compound & space group & case & functional & remark & result \\
\hline
(114)-oriented tetragonal Mn$_3$Co surface & I4/mmm, tetragonal & Mn$_3$Co termination above Mn$_3$Co & r2SCAN meta-GGA & - & tensile surface stress averaged over directions 0.6 N/m \\
cubic ordered Mg$_{0.25}$Zn$_{0.75}$S & P-43m, cubic & for T = 300 K & r2SCAN meta-GGA & - & median free path (heat carriers) 280 nm; median speed (heat carriers) 2.9 km/s; median lifetime (heat carriers) 96 ps \\
monoclinic FeSi$_3$ & P2$_1$/m, monoclinic & - & r2SCAN meta-GGA & - & elastic constant (C46) -13.5 GPa \\
trigonal Mn$_3$ZnCN & P-3m1, trigonal & - & r2SCAN meta-GGA & - & electrons per atom (filled shells, N 2p) 4.4; band centre from the Fermi level (filled shells, N 2p) -5.59 eV \\
ScRhSn & P63/mmc & - & r2SCAN meta-GGA & - & states at Fermi level with spin-orbit coupling 0.42 per eV per atom \\
cubic RhAl$_2$ & Fm-3m, cubic & - & PET-MAD-S 1.6 (machine-learned potential) & - & volume 16.7 Å³ per atom \\
cubic MoTi$_2$Al & Fm-3m, cubic & constrained to the MoMn$_2$Al lattice & r2SCAN meta-GGA & - & density of states within about 0.2 eV of the Fermi level 0.649 states/eV per atom; mean Fermi velocity 3.451 10⁵ m/s \\
hexagonal molybdenum dinitride & P-6m2, hexagonal & - & r2SCAN meta-GGA & - & lowest optical phonon at the zone centre (negative if imaginary) 572.0 cm⁻¹; mean lattice thermal conductivity at 300 K 156.6 W/(m K); lattice thermal conductivity across the c axis at 300 K 144.5 W/(m K); lattice thermal conductivity along the c axis at 300 K 180.8 W/(m K); mean lattice thermal conductivity at 300 K with a single isotope of each element 214.8 W/(m K) \\
Sr$_{0.9}$Y$_{0.1}$O$_{1.05}$ in contact with 4H-SiC & - & - & dielectric-dependent PBE0 & a learned potential made the glass & theoretical insulator gap 4.340 eV \\
monoclinic ordered YTe$_{0.2}$S$_{0.8}$ & C2/m, monoclinic & - & r2SCAN meta-GGA & - & field gradient Vzz (Te) 4.96 ×10²¹ V/m²; field gradient's asymmetry (Te) 0.37 \\
monoclinic Sc$_5$O$_2$ & C2/c, monoclinic & - & r2SCAN meta-GGA & - & volume 16.7 Å³ per atom \\
monoclinic calcium orthovanadate & C2/m, monoclinic & - & r2SCAN meta-GGA & - & volume 12.9 Å³ per atom \\
trigonal Sn$_4$Ge$_7$C & P3m1, trigonal & - & SOGGA & - & density of states within about 0.4 eV of the Fermi level 0.236 states/eV per atom \\
(100)-oriented tetragonal Sn$_2$HgS$_3$ surface & I4/mmm, tetragonal & film 5.9 angstroms in thickness & r2SCAN+SOC & - & density of states within about 0.2 eV of the Fermi level 0.356 states/eV per atom \\
stannite-type silver zinc tin sulfide & - & at 4.5 gigapascals & PET-OMAD-S (machine-learned potential) & - & volume 20.9 Å³ per atom \\
trigonal Rb$_3$Au$_3$Zn$_4$ & P-3m1, trigonal & - & r2SCAN meta-GGA & - & volume 29.6 Å³ per atom \\